crystal, symmetry, system, theory, remark, result
monoclinic Ni2Rh4Pt3, C2/m, -, DFT (r2SCAN), -, net spin moment 0.62 μB per atom
monoclinic lutetium digermanate, C2/m, -, DFT (r2SCAN), -, E_above_hull 28 meV atom⁻¹; cohesive energy 6.11 eV per atom; calculated density 6.76 g/cm3
hexagonal NaZnP, P63/mmc, "Li on the Zn site, on 1 of 8 sublattice sites", DFT (r2SCAN), doubtful, net μ_spin per cell 0.195 μ_B; largest atomic spin magnetic moment 0.027 μ_B
orthorhombic InAlN2, Pmc21, at T = 300 K, DFT (r2SCAN), -, lattice thermal conductivity κ_L 75 W/mK; κ_L (isotopically pure) 76 W/mK; lattice contribution to the thermal conductivity with 100 nm grains 22 W/mK; lattice thermal diffusivity α_L 33 mm²/s; isochoric heat capacity Cv 2.25 MJ/(m³ K); mode-heat-capacity-weighted average anharmonic linewidth as a percentage of frequency 0.38
monoclinic CsC2O2, C2/m, -, DFT (LDA), -, ΔE_f -1.16 eV per atom
tetragonal Co2NiGa4, I4/mmm, -, DFT (r2SCAN), -, net spin moment 0.00 μB per atom
Na2Ca3Si6O16, P-1, -, hybrid DFT (HSE06), -, computed lowest direct bandgap 6.28 eV; computed band gap with SOC 6.09 eV
triclinic C22H25NO5S, P1, -, r2SCAN + spin-orbit coupling, -, r2SCAN-calculated gap including spin-orbit effects 3.83 eV